Simulation summary

* MgHg2S3 (space group Cmc21, #36), Al incorporated on the Mg sublattice, at the chemical potential limit most favorable to the defect: r2SCAN+rVV10 with HSE06 band edges formation energy with Fermi level at valence band top (charge +1) -1.48 eV, formation energy with Fermi level at valence band top (charge 0) 0.26 eV
* Mg4TiN4 (space group P-1, #2), Mg self-interstitial, at the chemical potential limit most favorable to the defect: r2SCAN with HSE06 band edges (remark: further charges may be stable) formation energy with Fermi level at valence band top (charge +2) -0.34 eV, formation energy with Fermi level at valence band top (charge +1) 1.57 eV, formation energy with Fermi level at valence band top (charge 0) 4.22 eV
* InSiO3 (space group P-31m), Cl on O's site, in the growth that favours it most: r2SCAN with HSE06 band edges formation energy with Fermi level at valence band top (charge -1) 6.64 eV
* SrLaAsSe (space group R3m, #160), Pr incorporated on the La sublattice, at the chemical potential limit most favorable to the defect: r2SCAN+rVV10 with HSE06 band edges formation energy with Fermi level at valence band top (charge 0) 0.10 eV
* Cu2MgSiSe2S2 (space group Fmm2), N on Se's site, in the growth that favours it most: r2SCAN with HSE06 band edges (remark: further charges may be stable) formation energy with Fermi level at valence band top (charge 0) 2.45 eV, formation energy with Fermi level at valence band top (charge -1) 3.11 eV
* IrTe6Br3 (space group R-3c), O on Br's site, in equilibrium with the phases into which the crystal would decompose: r2SCAN+rVV10 with HSE06 band edges (remark: further charges may be stable) formation energy with Fermi level at valence band top (charge 0) 1.46 eV, formation energy with Fermi level at valence band top (charge -1) 2.02 eV
* GaAl2P3 (space group Cc, #9), H interstitial, at the chemical potential limit most favorable to the defect: r2SCAN with HSE06 band edges formation energy with Fermi level at valence band top (charge +1) 0.94 eV, formation energy with Fermi level at valence band top (charge 0) 2.97 eV, formation energy with Fermi level at valence band top (charge -1) 3.51 eV
* RhGeTe (space group Pbca, #61), N incorporated on the Te sublattice, at the chemical potential limit most favorable to the defect: r2SCAN with HSE06 band edges formation energy with Fermi level at valence band top (charge +1) 5.02 eV, formation energy with Fermi level at valence band top (charge 0) 4.98 eV, formation energy with Fermi level at valence band top (charge -1) 5.25 eV
* hexagonal perovskite Ba3MgSb2O9, Li incorporated on the Mg sublattice, at the chemical potential limit most favorable to the defect: r2SCAN with HSE06 band edges (remark: further charges may be stable) formation energy with Fermi level at valence band top (charge 0) 1.61 eV, formation energy with Fermi level at valence band top (charge -1) 2.39 eV
* PbTiO3 (space group C2/c), O vacancy, site 8f at 0.1 0.32 0.42, in the growth that favours it most: r2SCAN with HSE06 band edges (remark: further charges may be stable) formation energy with Fermi level at valence band top (charge +2) -3.43 eV, formation energy with Fermi level at valence band top (charge +1) -0.36 eV, formation energy with Fermi level at valence band top (charge 0) 2.52 eV
* GeSiO4 (space group P3121), V on Ge's site, in the growth that favours it most: r2SCAN with HSE06 band edges formation energy with Fermi level at valence band top (charge +1) -2.77 eV, formation energy with Fermi level at valence band top (charge 0) 0.67 eV, formation energy with Fermi level at valence band top (charge -1) 5.74 eV
* Ca3AlN3 (space group P21/c), Ca vacancy, site 4e at 0.35 0.72 0.8, in the growth that favours it most: r2SCAN with HSE06 band edges formation energy with Fermi level at valence band top (charge +1) 3.11 eV, formation energy with Fermi level at valence band top (charge -1) 4.05 eV, formation energy with Fermi level at valence band top (charge -2) 4.89 eV
* TaON (space group C2/m, #12), Si incorporated on the N sublattice, Wyckoff 4i, x = 0.05, y = 0, z = 0.86, growth conditions giving the defect its lowest formation energy: r2SCAN with HSE06 band edges (remark: further charges may be stable) formation energy with Fermi level at valence band top (charge +1) 3.80 eV, formation energy with Fermi level at valence band top (charge 0) 6.87 eV, formation energy with Fermi level at valence band top (charge -1) 9.63 eV
* Bi2CuSbO6 (space group P21/c), Mg on Cu's site, in the growth that favours it most: r2SCAN with HSE06 band edges formation energy with Fermi level at valence band top (charge +1) -0.72 eV, formation energy with Fermi level at valence band top (charge -1) 3.12 eV
* rhombohedral BaBiO3 (space group R-3, #148), F incorporated on the O sublattice, at the chemical potential limit most favorable to the defect: r2SCAN with HSE06 band edges (remark: further charges may be stable) formation energy with Fermi level at valence band top (charge -1) 1.87 eV
* C-type Lu2O3, vacant O site, at the chemical potential limit most favorable to the defect: r2SCAN with HSE06 band edges formation energy with Fermi level at valence band top (charge +2) -6.11 eV, formation energy with Fermi level at valence band top (charge +1) -3.31 eV, formation energy with Fermi level at valence band top (charge 0) 0.55 eV, formation energy with Fermi level at valence band top (charge -1) 5.84 eV, formation energy with Fermi level at valence band top (charge -2) 11.56 eV